Computed values

Formula	Symmetry	Theory	Result
HfN2Zr	P4/mmm	DFT-PBEsol	mean density of states in a window of roughly ±0.4 eV centred on EF 0.315 states/eV per atom; Voigt–Reuss–Hill shear modulus 164.0 GPa; modulus of elasticity (Hill average) 411.6 GPa; highest zone-center phonon frequency of the computed cell 521.2 cm^-1; mixing energy relative to ZrN and HfN in the Fm-3m structure 1.197 meV/atom; Poisson's ratio from the Hill-averaged bulk and shear moduli 0.255
BeGeF6	R-3	DFT-r2SCAN	calculated density 4.15 g/cc; energy relative to competing phases 43 meV/atom; cohesive energy 4.48 eV per atom